Computed values

We ran r²SCAN+rVV10 on the trigonal La₂O₃(0001)/hexagonal AlN(101̄0) interface, coincidence cell 2 and found that its work of separation (WoS) is 2.10 J m-2, its minimum interfacial distance is 1.77 Å and its dipole-induced potential shift at the interface is -0.975 eV.

When KLi2AcI6 (space group R3) is calculated with r²SCAN+rVV10, the mean atomic volume is 39 Å^3/atom.

We ran a learned potential, harmonic, on a structure that the potential relaxed and DFT didn't on BaTi₁₅C₁₂O₆ (space group P3̄1m) (element: Ba) and found that its lowest Γ-point optical phonon frequency from a machine-learned potential (negative if imaginary) is 66 cm⁻¹, its ML-potential frequency of the top Gamma-point phonon excluding the LO shift is 756 cm⁻¹, its lowest cell-doubling zone-boundary phonon frequency (MLIP, imaginary modes shown as negative) is 26 cm⁻¹, its largest imaginary phonon frequency from a machine-learning potential (given as negative, 0 if none) is 0 cm⁻¹, its phonon ω_max (MLIP) is 756 cm⁻¹ and its average phonon frequency from a machine-learning interatomic potential is 432 cm⁻¹.

We ran r2SCAN meta-GGA on Zr₅Ge₂As (space group I4/mcm) and found that its imaginary part of the interband dielectric function at 0.5 eV is 79, its imaginary part of the interband dielectric function at 0.75 eV is 34, its imaginary part of the interband dielectric function at 1 eV is 24, its imaginary part of the interband dielectric function at 1.25 eV is 23, its imaginary part of the interband dielectric function at 1.5 eV is 20 and its imaginary part of the interband dielectric function at 2 eV is 15.

We ran r²SCAN+rVV10 on the (10-10) surface of hexagonal LaBr3 (space group P63/m) (ending in Br over Br and La, from the bulk band edges) and found that its surface ionization energy is 7.5 eV.

When MnSnF6 (space group Fm-3m) is calculated with r²SCAN+U, the formation energy relative to the convex hull is 11 meV atom⁻¹, the ρ is 3.54 g/cm^3 and the E_form (SOC) is -2.836 eV per atom. Experiment gives MnSnF6 (LiSbF6 type, R-3) a density of 3.99 g/cm³ (from X-ray cell).

We ran r2SCAN meta-GGA on Sr₃PtIn (space group C2/m) and found that its unscreened Drude ħω_p is 2.56 eV, its lowest principal unscreened plasma frequency is 2.03 eV, its lowest bulk plasmon energy is 9.95 eV, its plasmonic figure of merit −ε′/ε″ at 633 nm is 0.40, its solar absorptance at zero transmittance is 43 % and its T_vis of a 10 nm film is 40 %.

When KBa₃RhO₆ (space group R3̄c) is calculated with r2SCAN meta-GGA, the magnetisation μ0M is 0.13 T.

We ran r2SCAN meta-GGA on HfMn₄P₂ (space group P4₂/mnm) and found that its mean atomic volume is 13 Å^3/atom.

When F replacing O in cubic antiperovskite Ca₃GeO is calculated with DD-RSH-CAM (remark: further charges may be stable), the (+/0) charge transition level above the VBM is 0.34 eV and the (+/0) charge transition level below the CBM is 0.00 eV.

We ran r2SCAN meta-GGA on the 121Sb Mössbauer spectrum of BaRhCuSb2 (space group P4/nmm) and found that its average isomer shift relative to InSb is 0.95 mm/s.

We ran r²SCAN+rVV10 on Mg₄MnTe₅ (space group I4̄) and found that its calculated min. direct gap is 2.63 eV and its calculated E_gap with SO coupling is 2.42 eV.

We ran r2SCAN meta-GGA on amorphous Ta65Al19Si16 oxide (remark: a learned potential made the glass) and found that its dielectric constant κ (static) is 11.952.

When Zr₂V₃Ru (space group P6₃/mmc) is calculated with r2SCAN meta-GGA, the reflectance at a wavelength of 450 nm is 57 %, the reflectance at a wavelength of 550 nm is 60 %, the reflectance at a wavelength of 633 nm is 62 % and the reflectance at a wavelength of 650 nm is 64 %.

We ran r2SCAN meta-GGA on C on Al's site next to C on O's site in alpha-Al2O3 (space group R-3c) (remark: the host may rearrange around C_Al–C_O(+7); C_Al–C_O(+7) may not be converged; C_Al–C_O(+5) may not be converged; the host may rearrange around C_Al–C_O(+5); a level of C_Al–C_O may be missing) and found that its (7+/5+) charge transition level above the VBM is -0.95 eV.

When n-type conduction in BiMgVO₅ (space group P2₁/c) is calculated with HSE06 with spin–orbit coupling, the maximum S²σ/τ at 300 K is 10 ×10¹⁰ W/(m K² s), the maximum S²σ/τ at 600 K is 11 ×10¹⁰ W/(m K² s) and the maximum S²σ/τ at 900 K is 11 ×10¹⁰ W/(m K² s).

When Ti₄PS₅ (space group C2/m) is calculated with r2SCAN meta-GGA, the Ti 3d electron count per atom (filled states) is 2.8, the normalized first moment of the occupied Ti 3d projected density of states about EF is -3.36 eV, the P 3p electron count per atom (filled states) is 3.9, the normalized first moment of the occupied P 3p projected density of states about EF is -4.36 eV, the S 3p electron count per atom (filled states) is 4.6 and the normalized first moment of the occupied S 3p projected density of states about EF is -3.83 eV.

We ran r2SCAN meta-GGA on Ni₄GaB (space group Immm) and found that its formation enthalpy is -0.3 eV per atom.

When LaAuZn₁₁ (space group C2/m) is calculated with r2SCAN meta-GGA, the EFG Vzz (La) is 4.77 ×10²¹ V/m², the ηQ(La) is 0.72, the abs(CQ) for La is 23.7 MHz and the position of the highest-frequency peak in the lanthanum NQR spectrum is 4.81 MHz.

When a Zr–Si defect pair (Zr_Y–Si_Y) in C-type yttrium oxide is calculated with HSE06 hybrid DFT, the pairing energy ((Si_Y-Zr_Y)³⁺ from Si_Y²⁺ + Zr_Y⁺, positive = bound) is -0.24 eV, the pairing energy ((Si_Y-Zr_Y)²⁺ from Si_Y⁺ + Zr_Y⁺, positive = bound) is -0.07 eV, the pairing energy ((Si_Y-Zr_Y)⁰ from Si_Y⁻ + Zr_Y⁺, positive = bound) is 0.57 eV, the pairing energy ((Si_Y-Zr_Y)⁻ from Si_Y⁻ + Zr_Y⁰, positive = bound) is 0.62 eV and the pairing energy ((Si_Y-Zr_Y)²⁻ from Si_Y⁻ + Zr_Y⁻, positive = bound) is 0.47 eV.

When C₁₁H₉ClN₄OS₂ (space group P1̄) is calculated with r²SCAN+rVV10, the electron effective mass mn* (density of states) is 11 mₑ, the effective density of states in the conduction band at 300 K is 9.7e+20 cm^-3, the energy distance from the lowest conduction band to the next is 0.05 eV, the effective hole mass is 2.8 mₑ, the mdh* is 4.4 mₑ and the effective density of states for holes at T = 300 K is 2.3e+20 cm^-3.

When Ca₂Pd₃Sb₄ (space group I4/mmm) is calculated with r2SCAN meta-GGA, the average Bader volume of Ca is 14.7 Å³, the average Bader volume of Pd is 22.0 Å³ and the average Bader volume of Sb is 29.0 Å³.

We ran evGW0@r²SCAN on neutral O at an interstitial site in LiYS₂ (space group I4₁/amd) (32-atom cell) and found that its calculated largest eigenvalue gap in the neighborhood of the Fermi level is 3.415 eV and its calculated occupied-unoccupied gap is 3.415 eV.

When ScAgGe (space group P6̄2m) is calculated with r2SCAN meta-GGA, the CIE L* is 76, the a* coordinate in CIELAB color space is -1, the CIELAB yellow-blue coordinate b* is 0.00 and the chroma (C*ab) is 1.